Computed values

Task: estimate the r²SCAN result for Ru₃B in Cmcm.
Answer: shear modulus 92.3 GPa, Young's modulus 253 GPa, Poisson ratio 0.37, density 11.2 g/cm³, hydrostatic bulk modulus 324 GPa and universal anisotropy index 9.3

Task: estimate the r2SCAN+rVV10 result for CsGdS₂ in P6₃/mmc (at 300 K).
Answer: frequency below which heat is carried in 100 nm grains (50%) 59 cm-1 and frequency below which heat is carried in 100 nm grains (90%) 113 cm-1

Q: What does HSE06 + SOC give for the Al₀.₅₆₂₅Ga₀.₄₃₇₅As₀.₅P₀.₅/AlAsP (P fraction 0.1875) heterojunction, strained to GaP (001)?
A: The electron barrier from the first layer into the second is -0.214 eV, the hole barrier from the first layer into the second is 0.057 eV, the calculated first layer's gap is 1.842 eV and the calculated second layer's gap is 1.685 eV.

Q: What does r2SCAN+rVV10 give for La7Ni4Sb3Te6 in P31m?
A: The formation energy is -1.29 eV/atom.

Task: estimate the r²SCAN result for PrPdIn in P6̄2m.
Answer: bulk modulus 85 GPa

Task: estimate the r²SCAN result for Ca₈IrIn₂ in C2/m.
Answer: bulk modulus 30 GPa

Q: What does r²SCAN give for YRuIn₃ in Pm3̄m?
A: The reflectance (450 nm) is 43 %, the reflectance (550 nm) is 53 %, the reflectance (633 nm) is 55 % and the reflectance (650 nm) is 54 %.

Q: What does BEEF-vdW give for Ta2Ni5Pd5 in Pmmm (-3% uniaxial strain along [010])?
A: The density of states within about 0.4 eV of the Fermi level is 0.786 states/eV per atom, the energy relative to the unstrained cell is 6.122 meV/atom and the uniaxial stress, positive in tension is -4.508 GPa.